First-principles data

Calculations on hexagonal lanthanum iron silicide LaFeSi (P-6m2) with r2SCAN yield a ΔHf of -0.4 eV per atom.

Calculations on tetragonal La2RuOsP2O2 (P-4m2) with r2SCAN yield a ΔHf of -2.2 eV per atom.

Calculations on orthorhombic PbHg2STe2 (Imm2) with mBEEF (remark: doubtful) yield an effective mass of electrons of 0.53 m_0.

Calculations on trigonal lead copper indium chloride PbCuInCl6 (P-31c) with r2SCAN+rVV10 yield a lead 6s occupation number per atom of 1.9, a mean energy of the filled lead 6s states measured from the valence band edge of -8.06 eV, a lead 6p occupation number per atom of 1.2, a copper 3d occupation number per atom of 9.8, a mean energy of the filled copper 3d states measured from the valence band edge of -0.60 eV and an indium 5s occupation number per atom of 0.8.

Calculations on orthorhombic Ba2CaRh intermetallic (Immm) with r2SCAN+rVV10 (remark: metallic, and in good metals electrons carry most of the heat) yield a ratio of bulk modulus to shear modulus of 1.52, a vl of 2.59 km s⁻¹, a shear wave velocity of 1.53 km s⁻¹, a Debye-averaged speed of sound of 1.70 km s⁻¹, a TD of 146 K and a minimal lattice thermal conductivity (k_min) of 0.26 W m-1 K-1.

Calculations on orthorhombic gallium tin oxide Ga4SnO7 (Pmn21) with r2SCAN (remark: signs depend on the cell's orientation) yield a d33 coefficient for second-harmonic generation of -1.90 pm/V, a d31 coefficient for second-harmonic generation of 1.45 pm/V and a d32 coefficient for second-harmonic generation of 1.11 pm/V.

Calculations on orthorhombic Ca4NSbTe (Cmcm) with PBEsol yield an effective mass of electrons of 0.28 m_0.

Calculations on tetragonal zinc tantalum oxide ZnTa2O6 (P42/mnm) with r2SCAN yield a computed smallest direct gap including spin–orbit coupling (SOC) of 3.43 eV. Measurements on ZnTa2O6 (Pbcn) find a band gap of 4.36 eV.